beta-InSe, uniaxial strain ∥ [0001]: +1% | LDA | cell volume per atom 28.6 Å3/atom
CdSb-type AsZn, CB electrons | r2SCAN with spin–orbit coupling (remark: The undoped crystal's own electrons and holes change the coefficient by 10 μV/K or more up to 10¹⁸ per cm³ at 600 K and up to 10¹⁹ at 900 K, and the second set's often at heavier doping and lower temperature too. Those values hang on the gap, and on giving electrons and holes the same relaxation time. r2SCAN usually makes a gap too narrow. HSE06 gives these bands a gap of 0.90 eV) | S at carrier concentration 1e+18 cm⁻³ and T = 600 K -547 μV/K | S at carrier concentration 1e+19 cm⁻³ and T = 600 K -363 μV/K | S at carrier concentration 1e+20 cm⁻³ and T = 600 K -180 μV/K | S at carrier concentration 1e+21 cm⁻³ and T = 600 K -63 μV/K
Zr5Si3 on O-terminated diamond(111) | r²SCAN | interfacial energy γ -5.46 J m-2
AcINa<sub>2</sub>O<sub>6</sub> (P2<sub>1</sub>/c, no. 14) | r2SCAN with spin–orbit coupling | spin splitting ΔE<sub>VB</sub> 0.00 meV | linear-in-k valence-band spin-splitting parameter 0.00 eV Å | SOC-induced conduction-band spin splitting 0.00 meV | spin-splitting parameter α of the conduction band 0.00 eV Å
Ga<sub>7</sub>N<sub>2</sub>P<sub>5</sub> (I-4m2, no. 119) | SCAN+rVV10 | computed energy band gap 0.68 eV
Dy/GaAs(001) | r²SCAN | interfacial energy γ -3.62 J m-2
CeAm2O6 (P-3m1) | r²SCAN | electronic density of states N(E<sub>F</sub>) with SO coupling 0.70 per eV per atom
AgNSc<sub>3</sub> (Imma, no. 74) | r²SCAN | product of resistivity and electron mean free path along the least favourable axis 25.3 ×10⁻¹⁶ Ω m²
CdCN2 (R-3m) | r²SCAN | electronic contribution to the dielectric constant 4.14 | ε<sub>ion</sub> 6.92 | real part of the refractive index 2.03 | birefringence magnitude 0.647 | reflectance R (hν < E<sub>g</sub>) 0.116 | optical polarizability 6.45 Å³ per formula unit
amorphous LaAlO<sub>3</sub>, H on the O site, averaged over sites, E<sub>F</sub> = E<sub>VBM</sub>, relative to H<sub>2</sub> and O<sub>2</sub> molecules | HSE06 (remark: this method failed its lab check; a learned potential made the glass) | E<sub>form</sub> for charge state +1 1.10 eV
LaCuIn2Si (Imm2) | r²SCAN | mass density 6.938 g/cm3 | mean nearest-neighbor separation 2.737 Å | a 4.338 Å | b-axis lattice constant 4.451 Å | c-axis length 11.41 Å | average distance from the Cu site to its 10 nearest neighbors 2.982 Å
S<sub>3</sub>Sc<sub>2</sub> (C2/c, no. 15) | r²SCAN | rms displacement of Sc along the a axis at 298 K 0.089 Å | root-mean-square displacement of scandium atoms along b at 298 K 0.085 Å | 298 K rms displacement ⟨u_c²⟩^(1/2) of scandium atoms 0.084 Å | rms displacement of S along the a axis at 298 K 0.087 Å | root-mean-square displacement of sulfur atoms along b at 298 K 0.090 Å | 298 K rms displacement ⟨u_c²⟩^(1/2) of sulfur atoms 0.084 Å
FeSi7H6 (P-43m), Mn on Fe's site | r2SCAN, against HSE06's band edges | acceptor level position above E<sub>v</sub> 0.33 eV | deepest defect level measured from the nearest band edge 0.33 eV | acceptor-related emission peak energy 0.86 eV | classical energy barrier to non-radiative capture at the defect 0.46 eV
(0001) CoIr surface (P-3m1, no. 164), sites: 1 | RPA, on RPBE's structures | H<sub>2</sub>O adsorption energy (RPA) -0.16 eV | NH<sub>3</sub> adsorption energy (RPA) -0.55 eV | RPA adsorption energy of H<sub>2</sub>O relative to that of NH<sub>3</sub> 0.39 eV
CeRhGe3 (I4mm) | r²SCAN | Ce 5d partial density of states at the Fermi level per eV per Ce atom 0.22 | Ce 4f partial density of states at the Fermi level per eV per Ce atom 0.44 | Rh 4d partial density of states at the Fermi level per eV per Rh atom 0.28 | Ge 4s partial density of states at the Fermi level per eV per Ge atom 0.037 | Ge 4p partial density of states at the Fermi level per eV per Ge atom 0.17
Li<sub>5</sub>SSb (P4/mmm, no. 123) | HSE06 | computed energy band gap 1.15 eV
B<sub>2</sub>RhRuSr (I-4m2, no. 119) | r²SCAN | principal EFG component V<sub>zz</sub> at the Sr site -11.0 ×10²¹ V/m² | EFG asymmetry parameter η at the Sr site 0.00 | magnitude of the Sr quadrupole coupling constant 81.2 MHz | highest-frequency Sr NQR line 13.5 MHz | principal EFG component V<sub>zz</sub> at the Ru site 12.8 ×10²¹ V/m² | EFG asymmetry parameter η at the Ru site 0.00
Ta2O5 (C2/m), +1% biaxial strain in the (100) plane | r²SCAN | a 8.429 Å | b-axis lattice constant 6.832 Å | c-axis length 5.659 Å | mass density 5.899 g/cm3 | mean nearest-neighbor separation 1.871 Å | shortest Ta–neighbor distance in the first coordination shell 1.843 Å [experiment: unstrained Ta2O5 (β, orthorhombic): density 8.18 g/cm³]
GeNi<sub>2</sub>Si (P2<sub>1</sub>/m, no. 11), Ag in dilute solid solution | r²SCAN (remark: it replaces Ge; with a chemical potential of 0.0 eV for the replaced atom) | solution enthalpy referenced to the pure solute element 1.18 eV
PbFCl-type ClOSm | r²SCAN | magnitude of the Cl quadrupole coupling constant 0.774 MHz | highest-frequency Cl NQR line 0.387 MHz
KBr(001) covered by Rh(111) | r2SCAN+rVV10 | interfacial spacing d 2.83 Å
AlCrFe<sub>2</sub> (Fm-3m, no. 225) | r²SCAN | average Bader charge of Fe -0.93 e | average Bader charge of Cr 0.35 e | average Bader charge of Al 1.51 e
Fe<sub>2</sub>TaZn (Fm-3m, no. 225) | r²SCAN | modulus of the Fe atomic spin moment with SO coupling 2.26 μB
CuPdS<sub>3</sub>Sb (P2<sub>1</sub>2<sub>1</sub>2<sub>1</sub>, no. 19), vanadium on the Cu site | r2SCAN with HSE06 band edges (remark: further charges may be stable) | zero-phonon line for hole capture in charge state +1 0.76 eV | relaxation energy for hole capture in charge state +1 0.15 eV | ⟨ħω⟩ (h⁺ capture, initial q = +1) 25 meV | S (Huang–Rhys, lower bound) for h⁺ capture at q = +1 6.0 | classical barrier for nonradiative hole capture in charge state +1 0.61 eV | emission peak energy for radiative hole capture in charge state +1 0.61 eV